DFT results

[r²SCAN+rVV10] RhRu11O48 (C2): volume of the unit cell (120 atoms) = 1720 Å³
[DFT (PBEsol)] Ge3C (P-6m2): unit cell volume (8 atoms) = 138.9 Å³
[DFT-LDA] stannite-type HgCu2GeTe4: unit cell volume = 437.8 Å³, number of atoms in the cell = 16
[r²SCAN+rVV10] RbClF6 (R-3): unit cell volume (hexagonal axes) = 348.7 Å³, number of atoms in the cell = 24
[HSE06 hybrid DFT] ZrS (P-62m): volume of the conventional unit cell = 117.0 Å³, number of atoms in the cell = 6
[r²SCAN+rVV10] CsAsO2 (Pbcm): unit cell volume (16 atoms) = 343.2 Å³
[r2SCAN meta-GGA] Al2Ga2NP3 (R3m, rhombohedral): volume of the unit cell (hexagonal axes) = 424.5 Å³, number of formula units Z = 3
[r²SCAN+rVV10] NbInTe2 (P-6m2, hexagonal): unit cell volume = 104.4 Å³, number of formula units Z = 1, volume per atom = 26.09 Å³
[MACE-MPA-0 (machine-learned potential)] NiCoPtSi6 (I4mm, tetragonal): unit cell volume = 255.7 Å³, number of formula units Z = 2, volume per atom = 14.21 Å³
[PET-OMat-S (machine-learned potential)] KCaI3 (R-3): volume of the unit cell (hexagonal axes) = 1404 Å³, number of formula units Z = 6
[DFT (PBE)] HfGe2SiO8 (C2, monoclinic): cell volume V = 431.9 Å³, number of formula units Z = 2
[DFT (PBEsol)] InTiMgC (P-6m2, hexagonal): cell volume (Z = 2) = 127.7 Å³
[DFT-LDA] GaPt2Mg4Ge (P-6m2, hexagonal): conventional cell volume = 136.6 Å³, number of formula units Z = 1
[HSE06 hybrid DFT] IrPtAl2 (Cmme): unit cell volume (Z = 4) = 226.4 Å³
[HSE06 hybrid DFT] Si5Ge3 (Cm): unit cell volume = 336.6 Å³, number of formula units Z = 2, volume per atom = 21.04 Å³
[DFT (PBEsol)] Ir3RhSr2 (R-3m, rhombohedral): unit cell volume (hexagonal axes, 18 atoms) = 333.7 Å³
[r²SCAN+SOC] Bi2Te2Se (Immm, orthorhombic): conventional cell volume (10 atoms) = 345.3 Å³
[rVV10] C2H6Cl5TaTe (Cmc2_1, orthorhombic): volume of the unit cell = 1040 Å³, number of atoms in the cell = 60, volume per atom = 17.33 Å³
[r2SCAN meta-GGA] ZnCaGe (P6_3/mmc, hexagonal): volume of the unit cell = 129.7 Å³, number of formula units Z = 2
[RPBE] LaYO3 (lanthanum yttrium oxide) (P3m1, trigonal): volume of the conventional unit cell (5 atoms) = 78.40 Å³
[DFT (PBE)] Ag5PS4Cl2 (Amm2, orthorhombic): cell volume V = 531.5 Å³, number of formula units Z = 2
[DFT (PBEsol)] Pb2SnSiO8 (Cmm2, orthorhombic): unit cell volume = 284.6 Å³, number of formula units Z = 2, volume per atom = 11.86 Å³
[r2SCAN meta-GGA] IrNiAs6 (C2/m, monoclinic): cell volume V = 600.6 Å³, number of formula units Z = 4
[r²SCAN+U] K2ZnV2O7 (C2/c): unit cell volume = 790.1 Å³, number of formula units Z = 4
[PET-OMAD-S+D3(BJ) (machine-learned potential)] Cd3SeS2 (Imm2): volume of the conventional unit cell (12 atoms) = 300.6 Å³, volume per atom = 25.05 Å³
[HSE06 hybrid DFT] CuIn2PS2 (I-4m2): volume of the unit cell (12 atoms) = 275.0 Å³
[r2SCAN meta-GGA] Ti3AlSr4O12 (Im-3m, cubic): unit-cell volume (Z = 2) = 468.0 Å³, volume per atom = 11.70 Å³
[PET-OMat-S (machine-learned potential)] LaCaSrBaTe4 (P2/m, monoclinic): unit-cell volume (Z = 1) = 293.8 Å³
[r2SCAN meta-GGA] Ba3O(TeO3)2 (P2/c): unit cell volume (Z = 2) = 492.5 Å³
[HSE06 hybrid DFT] ZnGa2Se4 (zinc gallium selenide) (P-42m, tetragonal): unit cell volume (7 atoms) = 169.8 Å³
[vdW-DF3-opt2] SnMo2O8 (P21/c): unit cell volume = 269.3 Å³, number of formula units Z = 2, volume per atom = 12.24 Å³
[r²SCAN+rVV10] Al3CuP2Se2 (P-4m2, tetragonal): unit cell volume (Z = 1) = 167.1 Å³